Q: What does DFT-r2SCAN give for LiFe3Co3P4 in P-6m2, no. 187?
A: The magnetic moment per formula unit is 0.00 μB.

Q: What does HSEsol give for Ba2LuO3F in P4/nmm, no. 129?
A: The net magnetic moment per f.u. is 0.00 Bohr magnetons.

Q: What does r2SCAN+rVV10 give for NaGaTe2 in I4/mcm, no. 140?
A: The total magnetic moment is 0.00 μB per formula unit.

Task: estimate the DFT-PBE result for CoAgCuPd in P3m1 (remark: another spin order may be lower).
Answer: magnetic moment 2.03 μB/formula unit

Q: What does r2SCAN+U+rVV10 give for NaMoCl6 in P42/m?
A: The net moment per formula unit is 0.00 μB.

Q: What does DFT-PBEsol give for SrCoF4 in Cmcm (remark: another spin order may be lower)?
A: The net magnetic moment per f.u. is 3.0 Bohr magnetons.

Q: What does DFT-PBEsol give for GdYO3 in P3m1, no. 156 (remark: other calculations of this phase find no net moment)?
A: The total magnetic moment is 7.0 μB/formula unit.

Task: estimate the DFT-r2SCAN result for CuAu in Pmma, no. 51.
Answer: magnetic moment 0.00 μB/formula unit

Task: estimate the PBE+U result for CdFeMn4O8 in F-43m (remark: another spin order may be lower).
Answer: total spin moment 12.00 μB per formula unit

Q: What does r2SCAN+U give for LiMg3VO5 in Cm, no. 8?
A: The total magnetic moment is 0.00 μB per formula unit.

Q: What does r2SCAN+rVV10 give for Tl3VO4 in P6_3, no. 173?
A: The magnetic moment per formula unit is 0.00 μB.

Task: estimate the DFT-r2SCAN result for ZrTa3C4 in Cmmm.
Answer: total magnetic moment 0.00 μB/formula unit

Q: What does WC give for LaIrCo2 in C2/m, no. 12 (remark: another spin order may be lower)?
A: The total spin moment is 1.97 μB/formula unit.

Q: What does HSEsol give for LuVO3 perovskite?
A: The magnetic moment is 2.0 μB per formula unit.

Task: estimate the rVV10 result for 2H-VTe2 (remark: other calculations of this phase find no net moment).
Answer: total spin moment per formula unit 0.94 μB

Task: estimate the r2SCAN+rVV10 result for YOs2SiC in Cmcm, no. 63.
Answer: magnetic moment 0.00 μB per formula unit

Q: What does r2SCAN+rVV10 give for CuHfSnO5 in Cmc2_1, no. 36?
A: The magnetic moment per formula unit is 0.00 μB.

Q: What does DFT-HSE06 give for WRu3Co2 in P-6m2, no. 187 (remark: another spin order may be lower)?
A: The net moment is 6.37 μB/formula unit.

Task: estimate the HSE06+D3 result for MnGeTeO6 in P-31c, no. 163.
Answer: total spin moment 0.00 μB per formula unit

Task: estimate the r2SCAN+U result for Cu2NiTiO4 in P2/m, no. 10.
Answer: total spin moment 0.00 μB/formula unit

Task: estimate the r2SCAN+U result for Fe4F11 in P1, no. 1.
Answer: net magnetic moment 1.00 μB per formula unit

Q: What does LDA (VWN) give for PdNi2Zn in P4/mmm, no. 123 (remark: another spin order may be lower)?
A: The magnetic moment per formula unit is 0.98 μB.

Q: What does DFT-r2SCAN give for Ti6PdGe2 in P-62m, no. 189?
A: The magnetic moment is 0.00 μB/formula unit.

Task: estimate the OFR2 result for VNi in P4/mmm, no. 123.
Answer: magnetic moment 0.00 μB per formula unit

Task: estimate the DFT-r2SCAN result for LiFeSe2 in Pc, no. 7.
Answer: total spin moment 0.00 μB/formula unit

Q: What does r2SCAN+U give for Ra3Fe3TaSi2O14 in P321, no. 150?
A: The magnetic moment is 5.00 μB per formula unit.

Q: What does DFT-r2SCAN give for Ca3ScGe4 in Pmm2, no. 25?
A: The magnetic moment is 0.00 μB per formula unit.

Task: estimate the DFT-r2SCAN result for Rb2CaHf3O8 in R-3m, no. 166.
Answer: magnetic moment 0.00 μB per formula unit

Task: estimate the DFT-PBEsol result for L12 PtNi3 in Pm-3m, no. 221.
Answer: total spin moment per formula unit 2.49 μB

Task: estimate the r2SCAN+rVV10 result for Cs2LiI3 in Cmcm, no. 63.
Answer: magnetic moment per formula unit 0.00 μB

Q: What does rev-vdW-DF2 give for B2OS2 in P6_3/mmc, no. 194?
A: The magnetic moment is 0.00 μB per formula unit.

Q: What does DFT-HSE06 give for ZnGaAlGeN4 in I-4, no. 82?
A: The magnetic moment per formula unit is 0.00 μB.